Crystal, Symmetry, Method, Remark, Result
monoclinic As1 In3 S2, #12, PET-MAD-S 1.6 (machine-learned potential), -, unit cell volume (12 atoms) 271.3 Å³
monoclinic ordered Ba2Zn0.5Cd0.5, #10, WC, doubtful: it relaxed to a cell whose proportions differ from the given one's by over 8%, unit cell volume (6 atoms) 227.2 Å³; volume per atom 37.87 Å³